DFT results

We ran r2SCAN meta-GGA on Pb2Fe2OS2F2 (I4/mmm) (on the lattice of Ba2Fe2OS2F2) and found that its nearest-neighbor distance averaged over all atoms is 2.420 Å and its mean bond length between the Pb site and its 4 nearest neighbours is 2.573 Å. We ran r2SCAN meta-GGA on the (010) surface of In4GaPSb4 (Cm) (4.5 Å film) and found that its nearest-neighbor distance averaged over all atoms is 2.611 Å, its geometric slab thickness excluding atomic radii is 3.127 Å and its smallest interatomic separation is 2.496 Å. We ran HSE06 hybrid DFT on scandium gallium nitride (Sc2GaN3) (Pmmm, orthorhombic) (with the lattice vectors of Sc2InN3) and found that its nearest-neighbor distance averaged over all atoms is 2.249 Å and its mean bond length between the Ga site and its 6 nearest neighbours is 2.260 Å. We ran r2SCAN meta-GGA on the (101) surface of Pd-Ag-Zn compound PdAg4Zn5 (P4/mmm, tetragonal) (thickness t = 6.0 Å) and found that its nearest-neighbor distance averaged over all atoms is 2.620 Å, its geometric slab thickness excluding atomic radii is 5.599 Å and its smallest interatomic separation is 2.489 Å. When BaNbP2O8 (P-3m1, trigonal) (sheared by +3.38% between the [0001] and [1-100] axes) is calculated with r2SCAN meta-GGA, the nearest-neighbor distance averaged over all atoms is 1.675 Å and the largest Ba–ligand distance in the first coordination shell is 3.101 Å. We ran r2SCAN meta-GGA on the (11-20) surface of calcium zinc germanide (CaZnGe) (P63/mmc, hexagonal) (thickness t = 6.4 Å) and found that its nearest-neighbor distance averaged over all atoms is 2.635 Å, its geometric slab thickness excluding atomic radii is 4.663 Å and its smallest interatomic separation is 2.391 Å. We ran r2SCAN meta-GGA on the Zr-Ti-Pt compound Zr2TiPt (P4/mmm, tetragonal) (with the lattice vectors of Zr2TiNi) and found that its nearest-neighbor distance averaged over all atoms is 2.859 Å and its mean bond length between the Pt site and its 8 nearest neighbours is 2.839 Å. We ran r2SCAN meta-GGA on ordered Sn0.6Ge0.4 (Cm, monoclinic) (sheared by +3.6% between the [100] and [010] axes) and found that its nearest-neighbor distance averaged over all atoms is 2.801 Å, its smallest first-neighbour distance of tin is 2.804 Å and its largest Sn–ligand distance in the first coordination shell is 3.590 Å. When the La-Zn-Al compound LaZn3Al (I4mm, tetragonal) (ε = +1.6% along [110], all other strain components zero) is calculated with r2SCAN meta-GGA, the nearest-neighbor distance averaged over all atoms is 2.697 Å, the smallest first-neighbour distance of aluminum is 2.523 Å and the largest Al–ligand distance in the first coordination shell is 2.583 Å. We ran r2SCAN meta-GGA on Ir (ε = -2.25% along [111], all other strain components zero) and found that its nearest-neighbor distance averaged over all atoms is 2.678 Å, its smallest first-neighbour distance of iridium is 2.678 Å and its largest Ir–ligand distance in the first coordination shell is 2.719 Å. When InAl2B2As5 (R3m, rhombohedral) (sheared by +2.25% between the [11-20] and [0001] axes) is calculated with r2SCAN meta-GGA, the nearest-neighbor distance averaged over all atoms is 2.259 Å, the smallest first-neighbour distance of arsenic is 2.074 Å and the largest As–ligand distance in the first coordination shell is 2.530 Å. We ran r2SCAN meta-GGA on Sn6S2Se3Te (P2/m) (on the lattice of Pb6S2Se3Te) and found that its nearest-neighbor distance averaged over all atoms is 3.048 Å and its mean bond length between the Sn site and its 6 nearest neighbours is 3.086 Å. We ran DFT (PBEsol) on a slab cut parallel to the (11-20) plane of Ga4N3P (film thickness ~8 Å, plane indexed on the ordered lattice, As replacing the outermost P atoms) and found that its nearest-neighbor distance averaged over all atoms is 1.966 Å, its vertical height h between the lowest and highest atoms is 8.414 Å and its distance from a substituted site to the nearest host atom in the film is 2.357 Å. When CsClF6 (R-3m, rhombohedral) (ε = +2% along [11-20], all other strain components zero) is calculated with r2SCAN meta-GGA, the nearest-neighbor distance averaged over all atoms is 1.977 Å, the smallest first-neighbour distance of chlorine is 1.796 Å and the largest Cl–ligand distance in the first coordination shell is 1.798 Å. We ran HSE06 hybrid DFT on K2NiF4-type Ca2GeO4 (I4/mmm, tetragonal) (+1.5% (001) biaxial strain, out-of-plane dimension fixed) and found that its nearest-neighbor distance averaged over all atoms is 1.999 Å, its smallest first-neighbour distance of germanium is 1.879 Å and its largest Ge–ligand distance in the first coordination shell is 1.895 Å. We ran HSE06 hybrid DFT on the (11-20) surface of Mg2Cd2S3Te (P3m1, trigonal) (thickness t = 4.2 Å) and found that its nearest-neighbor distance averaged over all atoms is 2.450 Å, its geometric slab thickness excluding atomic radii is 3.266 Å and its smallest interatomic separation is 2.364 Å.